Crystal & Symmetry & Method & Theoretical energy gap for one spin direction [eV] \\
\hline
Mn$_6$Mg$_4$CsO$_{15}$ & Im$\bar{3}$m, No. 229 & HSE06 & 5.31 \\
TiMnCuS$_4$ & Imma, No. 74 & HSE06 & 0.55 \\